Computed values

| formula | symmetry | functional | result |
|---|---|---|---|
| PbTiGeO5 | #15 | MACE-MPA-0 (machine-learned potential) | volume of the unit cell (Z = 4) 431.2 Å³ |
| K3Rh3TeSe5 | Cm | PBEsol | volume of the unit cell 554.1 Å³; number of atoms in the cell 24 |
| SeO2 | #40 | r²SCAN+rVV10 | volume of the unit cell 166.9 Å³; number of atoms in the cell 12 |
| ordered Hg0.25Zn0.5Cd0.25Te | #6 | HSE06 | volume of the unit cell 256.1 Å³; number of atoms in the cell 8; volume per atom 32.01 Å³ |
| HfPS | P4/nmm | r²SCAN | volume of the unit cell (Z = 2) 99.78 Å³ |
| GaSc2In3N6 | #156 | r²SCAN+rVV10 | volume of the unit cell 139.0 Å³; number of formula units Z 1 |
| SrZnGa2 | #63 | PET-OMAD-S (machine-learned potential) | volume of the unit cell 327.0 Å³; number of formula units Z 4; volume per atom 20.43 Å³ |
| SrCaSc2P2O2 | Pm | rVV10 | volume of the unit cell 182.9 Å³; number of formula units Z 1; volume per atom 22.86 Å³ |
| K2Li2TeSe | #26 | PET-OMAD-S (machine-learned potential) | volume of the unit cell 307.4 Å³; number of formula units Z 2; volume per atom 25.62 Å³ |
| Zn2GeO4 | I-42d | SevenNet-0 (machine-learned potential) | volume of the unit cell (28 atoms) 353.7 Å³; volume per atom 12.63 Å³ |
| Cs2RbTlPd2S4 | Cm | MACE-MPA-0 (machine-learned potential) | volume of the unit cell (Z = 2) 590.0 Å³; volume per atom 29.50 Å³ |
| Sr15Ti16SnO48 | #42 | HSE06 | volume of the unit cell (320 atoms) 3818 Å³ |
| Y2AsPO8 | #119 | vdW-DF-cx | volume of the unit cell (24 atoms) 302.7 Å³ |
| MgHfIr2 | Fm-3m | r²SCAN | volume of the unit cell (16 atoms) 255.7 Å³ |
| Ta6ReAu | #200 | r²SCAN+rVV10 | volume of the unit cell 138.0 Å³; number of atoms in the cell 8 |
| Fe2PdPt3Ni2 | #47 | EAM (force field) | volume of the unit cell (8 atoms) 102.3 Å³; volume per atom 12.79 Å³ |